Simulation summary

Calculations on Al₂Te₃ (space group I4₁md) with GGA-PBEsol yield a unit cell volume of 693.1 Å³, a number of atoms in the cell of 20 and a volume per atom of 34.65 Å³.

With PET-OMAD-S (machine-learned potential), we obtain for BeZn2S3 (space group Imm2) a unit cell volume (Z = 2) of 208.6 Å³.

With SG4, we obtain for ScB₃N₄ (space group P4̄3m) a unit cell volume of 61.52 Å³ and a number of atoms in the cell of 8.

With GGA-PBE, we obtain for LaVO4 (space group I41/a) a unit cell volume (24 atoms) of 329.0 Å³ and a volume per atom of 13.71 Å³.

Calculations on RaThInP₃ (space group Cmcm) with r2SCAN meta-GGA yield a unit cell volume of 702.0 Å³ and a number of formula units Z of 4.

Calculations on Pb₃ZnSTe₃ (space group R3m) with GGA-PBEsol yield a unit cell volume (hexagonal axes) of 845.0 Å³ and a number of formula units Z of 3.

Calculations on TiMo₃ (space group Fm3̄m) with r2SCAN meta-GGA yield a unit cell volume (Z = 4) of 248.9 Å³ and a volume per atom of 15.56 Å³.

With GGA-PBEsol, we obtain for Dy₂Rh₂CuBi₂ (space group P4̄m2) a unit cell volume (7 atoms) of 144.9 Å³.